First-principles data

Ba2 Cu1 F14 Mn2 Zn1 (space group C2/c); HSE; calculated band gap 3.7 eV
Ir(001) on CaWO4(001) (scheelite structure); r²SCAN+rVV10 (remark: this method failed a lab check: a work of adhesion's change between two substrates); work of separation 0.94 J m⁻²; W_ad (capped at 2γ_metal) 0.94 J m⁻²; contact angle θ 137 deg
Pt2Al3Si (space group P4/nmm); r²SCAN; calculated band gap 0.0 eV
Sr2MgZn3In4 (space group P-4m2); r²SCAN; cell volume per atom 25 Å^3/atom
YCuS2 (space group Pnma), interstitial H; r²SCAN with HSE06 band edges; (1+/1-) CTL above the VBM 1.64 eV; (1+/1-) CTL below the CBM 1.03 eV
Mg1 Mo2 O4 (space group Fd-3m), u: 4.0, double counting: following, bands: pbesol, kelvin: 600; PBEsol+DMFT at 600 K with U = 4 eV, paramagnetic; E_g (DMFT, paramagnetic) 0.54 eV; largest long-lived local moment along one axis in paramagnetic DMFT 2.53 μ_B; largest single-axis instantaneous local moment from dynamical mean-field theory 2.75 μ_B
FrLi2As (space group Pmmn); HSE; calculated band gap 0.9 eV
Si clathrate VIII; r²SCAN (remark: signs depend on the cell's orientation); linear EO (Pockels) coefficient r41 0.66 pm/V
Am1 Eu1 O6 Sr2 (space group P2_1/c); r²SCAN; electric field gradient V_zz at Sr -5.49 ×10²¹ V/m²; Sr quadrupolar asymmetry parameter η_Q 0.43; size of the Sr NMR quadrupolar coupling C_Q 40.5 MHz; maximum strontium nuclear quadrupole resonance (NQR) frequency 6.65 MHz
Al2 Ni3 Pd1 Ti2 (space group P-4m2), +4.5% shear strain between [001] and [100]; r²SCAN; lowest ω_opt(Γ) (< 0 if imaginary) 86.17 1/cm
Fe2 Ge1 Ni8 (space group C2/m); r²SCAN; spontaneous magnetization 1.01 T; spin polarization ratio at the Fermi level -49 %
SrCuTeF (space group P4/nmm); r²SCAN with spin–orbit coupling; intrinsic charge-carrier density (n_i, 900 K) 1.7e+15 per cm³
Ir1 Y3 Zn3 (space group C2/m); r²SCAN; Im ε_inter at ħω = 0.5 eV 83; Im ε_inter at ħω = 0.75 eV 49; Im ε_inter at ħω = 1 eV 37; Im ε_inter at ħω = 1.25 eV 25; Im ε_inter at ħω = 1.5 eV 18; Im ε_inter at ħω = 2 eV 14
Ag1 Au3 Mg2 (space group P4/mmm); r²SCAN; worst-axis ρ_0λ 10.3 ×10⁻¹⁶ Ω m²
WTiS2Se2 (space group P3m1); r²SCAN+D3(BJ); lowest ω_opt(Γ) (< 0 if imaginary) 24.94 1/cm
Mg1 O6 Pt1 Sb1 (space group P-31c); r²SCAN; magnetic moment 0.1 μB per atom